[r2SCAN] MgInGaSn (F-43m): energy above hull = 181 meV/atom, cohesive energy = 2.48 eV/atom, states at Fermi level = 0.28 per eV per atom, unenhanced Sommerfeld coefficient = 2.68 mJ/(mol K²), density = 5.84 g/cm³, formation energy with spin-orbit coupling = 0.074 eV/atom
[r2SCAN] Pd2Ag3Au4 (C2/m): energy above hull = 2 meV/atom, cohesive energy = 3.50 eV/atom, states at Fermi level = 0.28 per eV per atom, unenhanced Sommerfeld coefficient = 5.85 mJ/(mol K²), density = 14.56 g/cm³, formation energy with spin-orbit coupling = -0.115 eV/atom
[r2SCAN] Rh2SrSi (Pmmn): energy above hull = 94 meV/atom, cohesive energy = 5.02 eV/atom, states at Fermi level = 0.41 per eV per atom, unenhanced Sommerfeld coefficient = 3.84 mJ/(mol K²), density = 6.82 g/cm³
[PBEsol] Y3MgC (Pm-3m): lowest optical phonon at the zone centre (negative if imaginary) = 103.8 cm⁻¹, mean linear thermal expansion coefficient at 300 K = 8.047 10⁻⁶/K, mean Grüneisen parameter at 300 K = 1.007, heat capacity at constant pressure at 300 K = 120.20 J/(mol K), entropy at 298.15 K = 167.30 J/(mol K)
[r2SCAN] ZrHfMg (P4/nmm): energy above hull = 22 meV/atom, cohesive energy = 4.59 eV/atom, states at Fermi level = 0.89 per eV per atom, unenhanced Sommerfeld coefficient = 6.30 mJ/(mol K²), density = 7.20 g/cm³, formation energy with spin-orbit coupling = 0.000 eV/atom
[r2SCAN] T-Al18Mn2Mg3: isochoric heat capacity (50 K) = 69 J/(mol K), isochoric heat capacity (100 K) = 260 J/(mol K), isochoric heat capacity (200 K) = 451 J/(mol K), isochoric heat capacity (298 K) = 513 J/(mol K), isochoric heat capacity (600 K) = 557 J/(mol K), isochoric heat capacity (1000 K) = 568 J/(mol K)
[r2SCAN] Zn2PtPd2 (Cmmm): energy above hull = 90 meV/atom, cohesive energy = 3.82 eV/atom, states at Fermi level = 0.25 per eV per atom, unenhanced Sommerfeld coefficient = 2.95 mJ/(mol K²), density = 12.18 g/cm³, formation energy with spin-orbit coupling = -0.435 eV/atom
[PBEsol+DMFT] NiCaOS (Cmc21): electronic heat capacity coefficient γ = 19.068 mJ/(mol K²)